First-principles data

| compound | space group | case | method | calculated band gap [eV] | lab value |
|---|---|---|---|---|---|
| cubic NiAl2 | Fm-3m | - | MS-PBEl | 0.00 | - |
| monoclinic C2I2F4 | P21/c | - | HSE06 | 4.04 | - |
| elpasolite Rb2KFeF6 | - | - | HSE06 | 5.30 | - |
| rhombohedral Ba4Mn3ScO12 | R-3m | - | HSE06 | 0.38 | - |
| orthorhombic Cr2Ru3Rh3Zn4 | Pmmm | - | PBEsol | 0.00 | - |
| 3R-WS2 | R3m | +2.4% uniaxial strain along [1-100], other dimensions held | r²SCAN+D3(BJ) | 0.99 | unstrained WS2 (3R, R3m): optical gap 2.07 eV |
| orthorhombic Sc6GeTe2 | Pnma | - | r2SCAN | 0.00 | - |
| sphalerite-type CdSe | - | +2.4% biaxial strain parallel to (110), zero out-of-plane strain | r2SCAN | 0.85 | unstrained CdSe (zincblende, F-43m): band gap 1.7 eV (300 K) |
| FeNi4Ga3 | P4/mmm | - | PBEsol | 0.00 | - |
| trigonal GaBP2 | P3m1 | under biaxial strain of -0.8% in the (11-20) plane | GW (G₀W₀@r²SCAN) | 0.81 | - |
| Ba2PdPt3Bi4 | P-4m2 | - | HSE06 | 0.00 | - |
| monoclinic NbS2Br2 | C2/m | - | HSE06 | 2.34 | - |